DFT results

crystal  space group  experiment  theory  isochoric heat capacity C_V at T = 50 K [J/(mol K)]  isochoric heat capacity C_V at T = 100 K [J/(mol K)]  isochoric heat capacity C_V at T = 200 K [J/(mol K)]  isochoric heat capacity C_V at T = 298 K [J/(mol K)]  isochoric heat capacity C_V at T = 600 K [J/(mol K)]  isochoric heat capacity C_V at T = 1000 K [J/(mol K)]
trigonal CdMg4Se5  P3m1  -  r2SCAN+rVV10  79  150  212  231  245  248
hexagonal CuBaP  P-6m2  -  r2SCAN  27.3  51.9  67.2  71.1  73.8  74.4
V(BF4)2  C2/m  -  r2SCAN+U+rVV10  43  87  148  186  240  260
monoclinic BaSCNCl  P21/m  -  r2SCAN  39.0  71.0  92.5  102.0  113.0  118.5
cubic CaB6  Pm-3m  -  r2SCAN  11.2  29.4  63.0  92.4  141.4  161.0
tetragonal SnBeN2  I-42d  -  r2SCAN  7.2  19.2  44.8  64.8  88.4  95.6
orthorhombic La3SbN2  Pmmn  -  r2SCAN  52.8  90.0  123.6  135.6  145.8  148.2
tetragonal Sc2Ba3O5Se  P4/mmm  -  r2SCAN  66  133  206  235  263  271
SrLa3Mn3CrO12  R3  -  r2SCAN+U  64  172  326  402  470  488
rhombohedral NbCsF6  R-3  -  r2SCAN  69.6  108.8  148.0  168.0  189.6  196.0
trigonal RhBaSbO6  P312  -  r2SCAN  36.0  76.5  135.9  171.0  207.9  218.7
Ca5Sb3  P63/mcm  -  r2SCAN+rVV10  79.2  146.4  183.2  192.0  197.6  199.2
tetragonal V2Cu2BaO8  I-42d  -  r2SCAN  47  116  200  246  298  313
orthorhombic Cd3TeS2  Fdd2  -  r2SCAN+rVV10  61.2  101.4  132.6  141.6  147.6  148.8
cubic UFeBa2O6  Fm-3m  -  r2SCAN+U  50  113  183  212  238  245
orthorhombic NbTlB2O6  Pna21  -  r2SCAN  45  82  131  162  211  233
monoclinic Sn2MnTe4  C2/m  -  r2SCAN+rVV10  99.4  147.0  166.6  170.8  173.6  174.3
tetragonal ScBaS2F  P4/mmm  -  r2SCAN  33.0  70.5  103.5  114.0  122.0  123.5
monoclinic AgRuP2O8  C2/m  -  r2SCAN  36  83  156  200  262  284
GeSi3O8  P3221  -  r2SCAN  26  70  138  184  253  280
cubic Mn4Be3Si3O12Se  P-43n  -  r2SCAN+U  53  150  285  375  501  545
monoclinic FeCa4O5  C2/m  -  r2SCAN+U  21  85  173  209  238  245
monoclinic CoZnO3  C2/c  -  r2SCAN+U  11.0  32.0  68.0  90.0  114.0  120.5
monoclinic Mn2SrF6  C2/m  -  r2SCAN+U  49.5  110.7  175.5  198.9  217.8  222.3
ZnGaAlTeSe3  P1  -  r2SCAN+rVV10  58.8  110.6  150.5  163.1  171.5  173.6
tetragonal BeZnSe2  I-42d  -  r2SCAN  23.2  51.2  76.8  87.2  96.4  98.4
orthorhombic AlLaO3  Imma  La2Al2O6 (R-3c): heat capacity = 185.29 J/(mol K) (298 K)  r2SCAN  12.5  35.0  72.0  93.5  115.0  121.0
monoclinic Zn3As2O8  P21/c  -  r2SCAN  49  116  196  242  295  313
wollastonite-2M (CaSiO3)  -  CaSiO3 (β, wollastonite, triclinic, P-1): heat capacity = 85.24 J/(mol K) (298 K)  r2SCAN  10.0  33.0  66.0  85.0  110.0  118.5
tetragonal BeHgTe2  I-42d  -  r2SCAN+rVV10  43.2  65.2  83.6  90.8  97.2  98.8
CsTlI4  P21/c  -  r2SCAN+rVV10  112.8  136.2  145.8  148.2  149.4  149.4
triclinic V2LuO6  P-1  -  r2SCAN+U  22.5  64.8  129.6  164.7  205.2  216.9